Formula & Symmetry & Method & Result \\
\hline
La-Rh-Ag compound La$_6$Rh$_3$Ag & P2$_1$/m & r2SCAN meta-GGA & V/N 30.0 Å^3/atom \\
Pd$_8$SnAs$_2$ (palladium tin arsenide) & P$\bar{1}$ & r2SCAN meta-GGA & Fermi-level density of states g(E$_F$) in the presence of SOC 0.35 per eV per atom \\